Calculated properties

0.9 µm of Ga2AsP, doped to 1.5e16 cm⁻³ by golden-rule ionisation rates on PBE orbitals with energies matched to HSE06 => electrons' ionisation threshold 3.38 eV